Simulation summary

* La<sub>8</sub>Ge<sub>5</sub>As in I-4, #82: r²SCAN cell volume 820.4 Å³, number of atoms in the cell 28
* RbAl(OH)<sub>4</sub> in I-4, #82: r²SCAN cell volume 245.0 Å³, number of atoms in the cell 20, volume per atom 12.25 Å³
* Y<sub>11</sub>Ni<sub>4</sub>In<sub>9</sub> in Cmmm, #65: GGA-PBE cell volume (Z = 2) 1146 Å³
* mullite-type Bi<sub>2</sub>Al<sub>4</sub>O<sub>9</sub>: GGA-PBE cell volume (30 atoms) 372.6 Å³, volume per atom 12.42 Å³
* ordered SnS0.25Se0.25Te0.5 in P4/mmm, #123: GGA-PBEsol cell volume (8 atoms) 226.1 Å³
* fluorite-type LuH<sub>2</sub> in Fm-3m, #225: PET-MAD-S 1.6 (machine-learned potential) cell volume 123.4 Å³, number of atoms in the cell 12
* MoNiGa in Imma, #74: r2SCAN+rVV10 cell volume (Z = 4) 154.0 Å³
* Ba<sub>2</sub>PbRu<sub>3</sub>O<sub>9</sub> in R-3m, #166: GGA-PBEsol cell volume (hexagonal axes, 45 atoms) 595.4 Å³
* Cu<sub>2</sub>ZnSiSeSTe<sub>2</sub> in Cm, #8: LDA cell volume 348.2 Å³, number of atoms in the cell 16, volume per atom 21.76 Å³
* SrAlSiH in P3m1, #156: r²SCAN cell volume 76.60 Å³, number of formula units Z 1
* Sc3CuS3Se2 in P-62m: GGA-PBE cell volume 267.5 Å³, number of atoms in the cell 9, volume per atom 29.72 Å³
* Sr<sub>2</sub>TiBiO<sub>6</sub> in Fm-3m, #225: SevenNet-0 (machine-learned potential) cell volume (Z = 4) 576.8 Å³
* B20 RuGe in P2<sub>1</sub>3, #198: PET-MAD-S 1.6 (machine-learned potential) cell volume 115.5 Å³, number of formula units Z 4
* Hf<sub>3</sub>CuAu<sub>2</sub>Zn<sub>3</sub> in P-62m, #189: r²SCAN cell volume 153.7 Å³, number of formula units Z 1
* antifluorite Li<sub>2</sub>Te: PET-MAD (a learned potential that was trained on r2SCAN), at its own relaxed structure and not DFT's cell volume (Z = 4) 274.1 Å³
* Pt<sub>3</sub>SSe<sub>5</sub> in P3m1, #156: rev-vdW-DF2 cell volume (9 atoms) 181.4 Å³